DFT results

SrPt4P6 in C2/m was studied in r²SCAN, where its E_form of the lowest-energy stoichiometric antisite pair equals 5.01 eV.
Mo3Co2Si3 in P6_3/mcm was studied in r²SCAN, where its E_form of the lowest-energy stoichiometric antisite pair equals 0.95 eV.
CuIn3Se5 in P1 was studied in r2SCAN+rVV10, where its E_form of the lowest-energy stoichiometric antisite pair equals 0.61 eV.
DyRu2Ge2 in I4/mmm (elements: metals) was studied in r²SCAN, where its E_form of the lowest-energy stoichiometric antisite pair equals 3.19 eV.